First-principles data

Na4BiPu3S8 in R-3m | r²SCAN | 298 K rms displacement ⟨u_c²⟩^(1/2) of sodium atoms: 0.129 Å | rms vibrational amplitude of sodium in a direction perpendicular to c at 298 K: 0.145 Å | 298 K rms displacement ⟨u_c²⟩^(1/2) of bismuth atoms: 0.107 Å | rms vibrational amplitude of bismuth in a direction perpendicular to c at 298 K: 0.093 Å | 298 K rms displacement ⟨u_c²⟩^(1/2) of plutonium atoms: 0.101 Å | rms vibrational amplitude of plutonium in a direction perpendicular to c at 298 K: 0.083 Å
LiH2PO4 in Pna2_1 | r²SCAN | Li a-axis RMS displacement at 298 K: 0.122 Å | rms displacement of Li along the b axis at 298 K: 0.117 Å | 298 K rms displacement ⟨u_c²⟩^(1/2) of lithium atoms: 0.120 Å | H a-axis RMS displacement at 298 K: 0.165 Å | rms displacement of H along the b axis at 298 K: 0.158 Å | 298 K rms displacement ⟨u_c²⟩^(1/2) of hydrogen atoms: 0.164 Å